First-principles data

SCAN gives Ru4CoPtAl6 (P4/mmm) (+0.5% biaxial strain in the (001) plane) a DOS near EF (about ±0.4 eV) of 0.561 states/eV per atom.

GGA-PBEsol predicts that Cu_{Mg} (site 1 of 5) in Mg12In3Bi (P4/mmm) (1 in 24) (remark: doubtful) has a DOS near EF (about ±0.4 eV) of 0.380 states/eV per atom.

GAM predicts that CoPd2InSb (P-6m2) has a DOS near EF (about ±0.4 eV) of 0.693 states/eV per atom and a spin polarisation in the vicinity of the Fermi level of -24.12 %.

HSE predicts that Ba2CoPtN (P4/mmm) (at 6 GPa) has a DOS near EF (about ±0.4 eV) of 0.094 states/eV per atom and a highest spin magnetic moment among all atomic sites of 1.685 Bohr magnetons.

r²SCAN gives ordered TiV2Mo0.5W0.5C2 (Cm) a DOS near EF (about ±0.4 eV) of 0.490 states/eV per atom.

rev-vdW-DF2 gives ordered ScP0.5Sb0.5 (C2/m) a DOS near EF (about ±0.4 eV) of 0.294 states/eV per atom.

r²SCAN+D3(BJ)+SOC gives Ti3PtC2 (P63/mmc) a DOS near EF (about ±0.4 eV) of 0.507 states/eV per atom.

HSE03 gives Cl_{Se} (site 1 of 2) in Pd3CuSe6 (R3) (1 in 24) a DOS near EF (about ±0.4 eV) of 0.359 states/eV per atom.

GGA-PBEsol predicts that VFe5S8 (Pm) (at 10 GPa) has a DOS near EF (about ±0.4 eV) of 0.649 states/eV per atom.

MVS gives neutral V_{Hf} (next to 6 N) in Hf3Ti2C2N3 (R-3m) (40-atom cell) a DOS near EF (about ±0.4 eV) of 0.234 states/eV per atom.

GGA-PBEsol gives AgNi8In3 (R3m) (at 10 GPa) a DOS near EF (about ±0.4 eV) of 1.004 states/eV per atom.

optB88-vdW gives neutral V_{Zn} (13-fold site) in Pt5Zn6 (Immm) (33-atom cell) a DOS near EF (about ±0.4 eV) of 0.251 states/eV per atom.